Computed values

Mn4AgLa3O12 (P2) / hybrid DFT (HSE06) / calculated VBM–CBM gap: 0.00 eV
SnIn2MgAs4 (001) surface (I-42m), top layer a half layer of In, then 2 As / r²SCAN+rVV10 / surface relaxation Δz of the outer In atoms (relative to the slab center, outward positive): -1.23 Å
ReLa2LiO6 (P21/c) / DFT (r2SCAN) / Re–O nearest-neighbor distance: 1.94 Å / Li–O nearest-neighbor distance: 2.09 Å / La–O nearest-neighbor distance: 2.41 Å
monoclinic NbSb2(001)/cubic YNiBi(110) junction / r²SCAN+rVV10 (remark: this method failed a lab check: work of separation) / separation work: 1.95 J/m²
LaSn3/SiGe(001) Schottky junction / r²SCAN with HSE06 band edges (remark: this method failed its lab check) / n-type Schottky barrier: 0.39 eV / p-type Schottky barrier: 0.65 eV
TlRb3Cs2Br6 (C2/m) / r²SCAN+rVV10 / electric field gradient V_zz at Cs: 1.33 ×10²¹ V/m² / electric field gradient asymmetry η at the cesium nucleus: 0.90 / magnitude of C_Q(Cs): 0.110 MHz / highest Cs NQR frequency: 0.022 MHz / electric field gradient V_zz at Tl: 1.59 ×10²¹ V/m² / electric field gradient asymmetry η at the thallium nucleus: 0.95
CdBiSe2Br (Pnma), 300 K / r²SCAN+rVV10 / grain-interior phonon thermal conductivity parallel to a at 100 nm grain size: 0.54 W m⁻¹ K⁻¹ / grain-interior phonon thermal conductivity parallel to b at 100 nm grain size: 0.95 W m⁻¹ K⁻¹ / intragranular κ_lat along the c axis (grain size 100 nm): 0.52 W m⁻¹ K⁻¹
HgCuAgGeS4 (I-4) / DFT (r2SCAN) / Ge–S nearest-neighbor distance: 2.25 Å / Cu–S nearest-neighbor distance: 2.29 Å / Ag–S nearest-neighbor distance: 2.53 Å / Hg–S nearest-neighbor distance: 2.59 Å
MoSnHfO6 (P42nm) / r²SCAN shifted to the HSE06 gap / calculated absorption onset energy minus bandgap: 0.04 eV / photon energy hν at the 10 per micron onset of direct absorption: 1.94 eV / absorption coefficient at 589 nm from direct transitions: 19 per μm / ideal PCE at 0.5 μm absorber thickness (direct transitions only): 16.1 %
In2AlAs3 (I-4m2), As on Al's site / r²SCAN+rVV10 with HSE06 band edges / 300 K emission peak width (FWHM) for capture of a CBM electron by the +1 charge state: 0.24 eV
V2Zn4O9 (P-3c1) / r²SCAN+SOC / r2SCAN+SOC band gap: 1.63 eV
cubic AuZn(110)/cubic IrAs3(110) junction / r²SCAN+rVV10 / shortest interatomic distance across the interface: 2.51 Å / interface dipole Δ: 0.457 eV
InSbSe4 (P2/m), p-type carriers / r²SCAN+SOC (remark: The undoped crystal's own electrons and holes change the coefficient by 10 μV/K or more up to 10²⁰ per cm³ at 300 K, up to 10²¹ at 600 K and up to 10²¹ at 900 K, and the second set's often at heavier doping and lower temperature too. Those values, of which some even have their sign reversed, hang on the overlap, and on giving electrons and holes the same relaxation time. r2SCAN can close a real gap. HSE06 gives these bands a gap of 0.11 eV) / Seebeck coefficient (1e+18 cm⁻³ doping, 300 K): 8 uV/K / Seebeck coefficient (1e+19 cm⁻³ doping, 300 K): 9 uV/K / Seebeck coefficient (1e+20 cm⁻³ doping, 300 K): 17 uV/K / Seebeck coefficient (1e+21 cm⁻³ doping, 300 K): 49 uV/K
TaPd7 (I4/mmm) / DFT (r2SCAN) / average net Bader charge per Ta atom: 1.69 e / average net Bader charge per Pd atom: -0.24 e
MnTlRb2Cl6 (P-1) / r²SCAN+U+rVV10 / average volume per atom: 28.5 Å³/atom
Fm-3m Rh(100) on Ia-3 In2O3(100) / r²SCAN+rVV10 with HSE06 band edges (remark: this method failed a lab check: a barrier's change between two metals on one substrate) / n-type Schottky barrier: 0.03 eV / p-type Schottky barrier: 2.57 eV
GaFeDy3Se7 (P63) / DFT (r2SCAN) (remark: 4f levels left out) / hull distance: 37 meV atom⁻¹ / ρ: 6.91 g/cm3 / total mag. moment w/o 4f contribution: 0.00 μB per formula unit
ZnAu4La5 (P4/mmm) / DFT (r2SCAN) / mean La Bader volume: 23.3 Å³ / mean Au Bader volume: 31.1 Å³ / mean Zn Bader volume: 26.7 Å³
RhCoTlO4 (Pmmn) / DFT (r2SCAN) / ρ: 7.51 g/cm3 / formation energy with respect to competing phases: 25 meV atom⁻¹ / cohesive energy: 4.40 eV per atom / DOS(E_F): 0.13 per eV per atom
FeIn2AlO6 (R3) / r²SCAN+U / shear modulus μ: 90.6 GPa / Young's modulus of elasticity: 234 GPa / Poisson coefficient: 0.29 / ρ: 6.27 g/cm3 / inverse volume compressibility: 183 GPa / elastic anisotropy (universal index): 0.26
Cu4Bi4S9 (Pnma), S-site vacancy (V(S)), 4c position, (x, y, z) = (0.19, 0.25, 0.25) / r²SCAN with HSE06 band edges (remark: further charges may be stable) / charge-state transition level (0/-2) referenced to the VBM: 1.08 eV / charge-state transition level (0/-2) under the CBM: 0.46 eV
Pd2UGe2 (100) surface (I4/mmm), t_film = 6.1 Å / MACE-MPA-0 (machine-learned potential) (remark: not the ground state) / surface energy γ: 1.21 J/m²
Co2RbCsCl8 (P-1) / r²SCAN+U+rVV10 / Néel temperature: 9.1 K / mean-field transition temperature T_MF: 16 K / paramagnetic Curie temperature θ_p: -20 K / bandwidth of spin-wave excitations: 2.8 meV / max. magnon speed: 2.0 km/s / spin-wave velocity along the slowest direction: 0.50 km/s
FeNaCs2F6 (Fm-3m) / r²SCAN+U / paramagnetic Curie temperature θ_p: -3.1 K